Calculated properties

- FeCrO2F2 (Pmm2): r2SCAN+U+rVV10 mean Bader basin volume (Fe) 7.6 Å³, mean Bader basin volume (Cr) 7.8 Å³, mean Bader basin volume (O) 11.8 Å³, mean Bader basin volume (F) 13.2 Å³
- Sr2GdBiO6 (P21/c): r²SCAN mean Bader basin volume (Sr) 17.0 Å³, mean Bader basin volume (Gd) 14.2 Å³, mean Bader basin volume (Bi) 12.4 Å³, mean Bader basin volume (O) 15.1 Å³
- C10H18MnN4O10 (C2/m): r2SCAN+U+rVV10 mean Bader basin volume (N) 13.5 Å³, mean Bader basin volume (H) 2.8 Å³, mean Bader basin volume (Mn) 10.3 Å³, mean Bader basin volume (C) 9.0 Å³, mean Bader basin volume (O) 17.1 Å³
- Ba2Pt4AgIn3 (P-4m2): r²SCAN mean Bader basin volume (Ba) 25.8 Å³, mean Bader basin volume (Pt) 27.4 Å³, mean Bader basin volume (Ag) 20.9 Å³, mean Bader basin volume (In) 19.7 Å³
- Ba2Zn3Ge5 (Ibam): r²SCAN mean Bader basin volume (Ba) 25.7 Å³, mean Bader basin volume (Zn) 17.2 Å³, mean Bader basin volume (Ge) 23.7 Å³
- Ag4Sn3Te8 (R-3m): r2SCAN+rVV10 mean Bader basin volume (Ag) 22.1 Å³, mean Bader basin volume (Sn) 21.2 Å³, mean Bader basin volume (Te) 36.9 Å³
- SrNp2S5 (P2_1/c): r²SCAN mean Bader basin volume (Sr) 18.4 Å³, mean Bader basin volume (Np) 18.6 Å³, mean Bader basin volume (S) 25.4 Å³
- C3H5CuIN3S (P2_1/c): r2SCAN+rVV10 mean Bader basin volume (Cu) 14.4 Å³, mean Bader basin volume (C) 8.7 Å³, mean Bader basin volume (N) 13.4 Å³, mean Bader basin volume (H) 5.7 Å³, mean Bader basin volume (S) 25.2 Å³, mean Bader basin volume (I) 45.4 Å³
- C17H13N (C2/c): r2SCAN+rVV10 mean Bader basin volume (C) 10.8 Å³, mean Bader basin volume (H) 6.4 Å³, mean Bader basin volume (N) 16.4 Å³
- Ag3PoF7 (Cm): r²SCAN mean Bader basin volume (Ag) 19.1 Å³, mean Bader basin volume (Po) 14.5 Å³, mean Bader basin volume (F) 13.9 Å³
- Sc6InAs2Se3 (C2/m): r²SCAN mean Bader basin volume (Sc) 11.6 Å³, mean Bader basin volume (In) 33.9 Å³, mean Bader basin volume (As) 30.5 Å³, mean Bader basin volume (Se) 30.2 Å³
- Mg6Zn2Sn (Immm): r²SCAN mean Bader basin volume (Mg) 9.4 Å³, mean Bader basin volume (Zn) 38.9 Å³, mean Bader basin volume (Sn) 54.2 Å³
- Mg6In5Sn (Immm): r²SCAN mean Bader basin volume (Mg) 8.2 Å³, mean Bader basin volume (In) 36.8 Å³, mean Bader basin volume (Sn) 40.4 Å³
- CeAg2In Heusler compound: r²SCAN mean Bader basin volume (Ce) 20.9 Å³, mean Bader basin volume (Ag) 22.9 Å³, mean Bader basin volume (In) 24.1 Å³
- Ni3InTe2 (I4/mmm): r²SCAN mean Bader basin volume (Ni) 13.7 Å³, mean Bader basin volume (In) 22.5 Å³, mean Bader basin volume (Te) 26.7 Å³
- Cu3NbTe3S (R3m): r2SCAN+rVV10 mean Bader basin volume (Cu) 15.6 Å³, mean Bader basin volume (Nb) 15.0 Å³, mean Bader basin volume (Te) 35.5 Å³, mean Bader basin volume (S) 26.5 Å³
- SrZn2In (Pmma): r²SCAN mean Bader basin volume (Sr) 20.5 Å³, mean Bader basin volume (Zn) 18.7 Å³, mean Bader basin volume (In) 34.6 Å³
- Sc3WB7 (Cmcm): r²SCAN mean Bader basin volume (Sc) 9.9 Å³, mean Bader basin volume (W) 13.1 Å³, mean Bader basin volume (B) 10.3 Å³
- C4H12F2Ga2N2O8P2 (P-1): r2SCAN+rVV10 mean Bader basin volume (F) 15.5 Å³
- MgHf4Rh5 (P4/mmm): r²SCAN mean Bader basin volume (Mg) 5.6 Å³, mean Bader basin volume (Hf) 13.1 Å³, mean Bader basin volume (Rh) 22.1 Å³
- CaLaTi2O6 (Pc): r2SCAN+U mean Bader basin volume (Ca) 11.7 Å³, mean Bader basin volume (La) 17.3 Å³, mean Bader basin volume (Ti) 7.2 Å³, mean Bader basin volume (O) 12.6 Å³
- MgAl2Br8 (C2/c): r2SCAN+rVV10 mean Bader basin volume (Mg) 6.0 Å³, mean Bader basin volume (Al) 5.3 Å³, mean Bader basin volume (Br) 39.4 Å³
- YSc2Te4 (Cmcm): r2SCAN+rVV10 mean Bader basin volume (Y) 17.1 Å³, mean Bader basin volume (Sc) 12.1 Å³, mean Bader basin volume (Te) 40.2 Å³
- CaAsI (P2_1/m): r2SCAN+rVV10 mean Bader basin volume (Ca) 14.2 Å³, mean Bader basin volume (As) 27.2 Å³, mean Bader basin volume (I) 45.3 Å³